barium rhodium phosphide Ba6RhP2 in C2/m by r2SCAN+rVV10 -> layer exfoliation energy 31.5 meV Å⁻², E_exf per atom 192 meV atom⁻¹
TeSO5 in P-1 by r2SCAN+D4 -> layer exfoliation energy 33.9 meV Å⁻²
ordered Bi2Se1.5S1.5 in Pmc21 by r2SCAN+rVV10 -> layer exfoliation energy 30.3 meV Å⁻², E_exf per atom 139 meV atom⁻¹, exfoliation energy of the unrelaxed monolayer 41.6 meV Å⁻²
Nb7Te12 in C2/m by r2SCAN+rVV10 -> layer exfoliation energy 26.0 meV Å⁻², E_exf per atom 49 meV atom⁻¹, exfoliation energy for a more favorable stacking order 26.6 meV Å⁻², monolayer density of states at the Fermi level 0.53 per eV per atom, monolayer work function 5.30 eV
HfSnSe4 in C2/m by r2SCAN+rVV10 -> layer exfoliation energy 16.7 meV Å⁻², E_exf per atom 70 meV atom⁻¹, exfoliation energy for a more favorable stacking order 17.5 meV Å⁻², monolayer density of states at the Fermi level 0.10 per eV per atom, band overlap energy of an isolated layer 0.05 eV
BaIrGa in P4/nmm by r2SCAN+rVV10 -> layer exfoliation energy 31.5 meV Å⁻², E_exf per atom 103 meV atom⁻¹, monolayer IP 2.21 eV
Ba2NiRuSi2 in P-4m2 by r2SCAN+rVV10 -> layer exfoliation energy 42.7 meV Å⁻², E_exf per atom 114 meV atom⁻¹, monolayer density of states at the Fermi level 0.98 per eV per atom, monolayer work function 2.52 eV, layer height h from lowest to highest nucleus 5.71 Å
silver lead osmium chloride Ag2PbOsCl8 in P2/m by r2SCAN+rVV10 -> layer exfoliation energy 15.5 meV Å⁻², E_exf per atom 69 meV atom⁻¹, monolayer density of states at the Fermi level 0.26 per eV per atom, monolayer work function 6.22 eV
BiSbS4 in Cmc21 by vdW-DF-cx -> layer exfoliation energy 28.7 meV Å⁻²
C7H4AgBrO3 in P21/c by r2SCAN+rVV10 -> layer exfoliation energy 15.3 meV Å⁻², E_exf per atom 28 meV atom⁻¹, monolayer IP 5.75 eV, electron affinity of the monolayer 2.71 eV, layer height h from lowest to highest nucleus 6.59 Å
Mn2ZrF8·6H2O in C2/c by r2SCAN+U+rVV10 -> layer exfoliation energy 43.9 meV Å⁻², E_exf per atom 68 meV atom⁻¹, exfoliation energy of the unrelaxed monolayer 55.3 meV Å⁻², monolayer IP 5.39 eV
As2O3 in P21 by r2SCAN+D4 -> layer exfoliation energy 16.48 meV Å⁻²
GeS in P3m1 by r2SCAN+rVV10 -> layer exfoliation energy 16.1 meV Å⁻², E_exf per atom 84 meV atom⁻¹, work function difference ΔΦ between the two faces of the monolayer 0.53 eV, layer height h from lowest to highest nucleus 1.34 Å
NbSeS in P-3m1 by r2SCAN+rVV10 -> layer exfoliation energy 23.34 meV Å⁻²
barium iron phosphide BaFeP in P4/nmm by r2SCAN+rVV10 -> layer exfoliation energy 51.8 meV Å⁻², E_exf per atom 132 meV atom⁻¹, monolayer density of states at the Fermi level 1.19 per eV per atom, monolayer work function 2.96 eV, layer height h from lowest to highest nucleus 5.70 Å
Pb3O5Se in Cmc21 by r2SCAN+rVV10 -> layer exfoliation energy 39.7 meV Å⁻², E_exf per atom 133 meV atom⁻¹, exfoliation energy of the unrelaxed monolayer 65.6 meV Å⁻²
BaBi2O4 in C2/m by r2SCAN+rVV10 -> layer exfoliation energy 22.0 meV Å⁻², E_exf per atom 42 meV atom⁻¹, monolayer IP 5.01 eV
zinc aluminum chromium telluride Zn2Al4Cr3Te12 in C2/m by r2SCAN+rVV10 -> layer exfoliation energy 15.1 meV Å⁻²
PdO2 (palladium dioxide) in P63mc by r2SCAN+rVV10 -> layer exfoliation energy 26.5 meV Å⁻², E_exf per atom 71 meV atom⁻¹, monolayer IP 7.93 eV, electron affinity of the monolayer 6.15 eV
Sb2Te2S in R-3m, orbitals: S Sb Te by r2SCAN+D4 -> layer exfoliation energy 16.0 meV Å⁻², S s contribution to the monolayer valence band maximum 0.00 %, S p-orbital character of the VBM in the freestanding monolayer 23 %, Sb s contribution to the monolayer valence band maximum 20 %, Sb p-orbital character of the VBM in the freestanding monolayer 2 %, Te s contribution to the monolayer valence band maximum 0.00 %
MoO2F2 (molybdenum difluoride dioxide) in Cmcm by r2SCAN+rVV10 -> layer exfoliation energy 23.7 meV Å⁻², E_exf per atom 73 meV atom⁻¹, monolayer IP 9.29 eV, electron affinity of the monolayer 5.99 eV
USnSe4 in C2/m by r2SCAN+rVV10 -> layer exfoliation energy 16.8 meV Å⁻², E_exf per atom 77 meV atom⁻¹, monolayer density of states at the Fermi level 0.27 per eV per atom, monolayer work function 5.48 eV, net magnetic moment of the monolayer 1.66 μB per formula unit
GaGeTe (gallium germanium telluride) in R-3m by r2SCAN+D4 -> layer exfoliation energy 14.0 meV Å⁻²
SbP5O15 in P21/m by r2SCAN+rVV10 -> layer exfoliation energy 34.3 meV Å⁻², E_exf per atom 59 meV atom⁻¹, exfoliation energy of the unrelaxed monolayer 42.2 meV Å⁻²
ZrNCl (zirconium nitride chloride) in Pmmn by r2SCAN+rVV10 -> layer exfoliation energy 13.7 meV Å⁻², E_exf per atom 33 meV atom⁻¹, monolayer IP 6.76 eV, electron affinity of the monolayer 4.51 eV, layer height h from lowest to highest nucleus 5.65 Å